Si3Ge5 (P1, No. 1)
functional: DFT (LDA)
cell volume V: 156.9 Å³
number of formula units Z: 1

TiNbSi4 (F222)
functional: DFT-PBE
cell volume V (24 atoms): 348.2 Å³

Sc2ZnAl (P4/mmm, No. 123)
functional: SG4
cell volume V: 74.07 Å³
number of atoms in the cell: 4
volume per atom: 18.52 Å³

KLiBaBr4 (P2_1/m, No. 11)
functional: r2SCAN+rVV10
cell volume V: 438.3 Å³
number of atoms in the cell: 14